Simulation summary

Crystal	Symmetry	Case	Method	Remark	Result
tungstenite (WS2)	No. 194	Si substitutional on W (Si_W)	r²SCAN+rVV10 with HSE06 band edges	-	transition level above valence band (-1/-2) 0.88 eV; transition level below conduction band (-1/-2) 0.70 eV
wurtzite CdS	-	native S interstitial (S_i)	r²SCAN+rVV10 with HSE06 band edges	-	transition level above valence band (+2/+1) 0.20 eV; transition level below conduction band (+2/+1) 2.03 eV; transition level above valence band (+1/0) 0.66 eV; transition level below conduction band (+1/0) 1.57 eV
NaTa3O8	No. 72	Ta antisite on the Na site (Ta_Na)	r²SCAN with HSE06 band edges	further charges may be stable	transition level above valence band (+4/+3) 3.50 eV; transition level below conduction band (+4/+3) 0.73 eV
CdInAsS	No. 160	As antisite on the S site (As_S)	r²SCAN+rVV10 with HSE06 band edges	-	transition level above valence band (0/-1) 0.04 eV; transition level below conduction band (0/-1) 0.88 eV
MgZnTe2	No. 122	Zn antisite on the Te site (Zn_Te)	DD-RSH-CAM	-	transition level above valence band (-1/-2) 2.87 eV; transition level below conduction band (-1/-2) 0.49 eV
Ge(SO3)2	P21/c	Dy on Ge's site	HSE06	further charges may be stable; 4f levels left out	transition level above valence band (+1/0) 1.28 eV; transition level below conduction band (+1/0) 3.79 eV; transition level above valence band (0/-1) 2.32 eV; transition level below conduction band (0/-1) 2.75 eV
monoclinic Ga2O3	-	In substitutional on Ga next to a Zn substitutional on Ga (In_Ga–Zn_Ga)	HSE06	-	transition level above valence band (+1/0) 0.64 eV; transition level below conduction band (+1/0) 3.55 eV; transition level above valence band (0/-1) 0.94 eV; transition level below conduction band (0/-1) 3.24 eV
CuScHfS4	No. 74	Hf antisite on the Sc site (Hf_Sc)	r²SCAN with HSE06 band edges	further charges may be stable; Its formation energy is below zero at every Fermi level, so either the crystal takes up this defect in bulk, or a competing phase that would limit it isn't listed	transition level above valence band (+1/0) 0.89 eV; transition level below conduction band (+1/0) 0.01 eV